DFT results

(103) AgCa3Pd2 surface (P4/mmm, no. 123), outermost layer AgCa3Pd2, subsurface AgCa3Pd2 by DFT-r2SCAN => tensile surface stress averaged over directions 0.7 N/m
(20-1) FeS4V2 surface (C2/m, no. 12), outermost layer S, subsurface VS by DFT-r2SCAN => tensile surface stress averaged over directions 1.5 N/m
(100) rocksalt BaO surface, outermost layer BaO, subsurface BaO by DFT-r2SCAN => tensile surface stress averaged over directions 1.4 N/m
(111) CdMg5S6 surface (C2/m, no. 12), outermost layer Mg2S2, subsurface MgCdS2 by DFT-r2SCAN => tensile surface stress averaged over directions 0.8 N/m